Simulation summary

formula & space group & functional & result \\
\hline
SrGaSn & P6$_{3}$/mmc & r2SCAN meta-GGA & interband ε$_{2}$ at 3 eV 16; interband ε$_{2}$ at 5 eV 6.4 \\
Hf$_{3}$Cu$_{4}$Si$_{6}$ & I4/mmm & r2SCAN meta-GGA & interband ε$_{2}$ at 0.5 eV 45; interband ε$_{2}$ at 0.75 eV 49; interband ε$_{2}$ at 1 eV 37; interband ε$_{2}$ at 1.25 eV 29; interband ε$_{2}$ at 1.5 eV 30; interband ε$_{2}$ at 2 eV 24 \\
SnTaS4 & C2/m & r2SCAN+rVV10 & interband ε$_{2}$ at 0.5 eV 5.7; interband ε$_{2}$ at 0.75 eV 2.6; interband ε$_{2}$ at 1 eV 4.5; interband ε$_{2}$ at 1.25 eV 10; interband ε$_{2}$ at 1.5 eV 8.9; interband ε$_{2}$ at 2 eV 6.7 \\
MgRhIr$_{2}$B & P4/mmm & r2SCAN meta-GGA & interband ε$_{2}$ at 0.5 eV 25; interband ε$_{2}$ at 0.75 eV 24; interband ε$_{2}$ at 1 eV 25; interband ε$_{2}$ at 1.25 eV 16; interband ε$_{2}$ at 1.5 eV 16; interband ε$_{2}$ at 2 eV 25 \\